DFT results

Calculations on MnCoCl2Br2 (C2/m) with LDA (remark: not the ground state) yield a unit cell volume (12 atoms) of 243.9 Å³.